| formula | space group | case | theory | remark | result |
|---|---|---|---|---|---|
| CuMoO4-III | P-1 | -1.5% biaxial strain in the (010) plane | HSE12 | not the ground state | theoretical energy gap 3.5 eV |
| AuCu$_6$Ni | P4/mmm | - | r²SCAN | - | reflectance at 450 nm 59 %; reflectance at 550 nm 67 %; reflectance at 633 nm 69 %; reflectance at 650 nm 70 % |